Simulation summary

When tetragonal WMoNb2O10 (No. 115) is calculated with WC, the unit cell volume is 195.2 Å³ and the number of formula units Z is 1.

When trigonal Re2SSe3 (No. 164) is calculated with PBE+D3(BJ), the cell volume is 220.6 Å³, the number of formula units Z is 2 and the volume per atom is 18.38 Å³.

We ran PBE on cubic Al13Cr4Ge4 (No. 216) and found that its unit cell volume is 1350 Å³, its number of atoms in the cell is 84 and its volume per atom is 16.07 Å³.

We ran r2SCAN on monoclinic SnZnSSe (No. 8) and found that its cell volume is 473.1 Å³ and its number of formula units Z is 4.